Calculated properties

HfTaNb2S8 (space group C2/m) (+2% biaxial strain in the (100) plane) was studied in r2SCAN+D3(BJ), where its largest S–ligand distance in the first coordination shell equals 2.570 Å and its ε$_{zz}$ (z normal to the (100) plane) equals -0.974 %.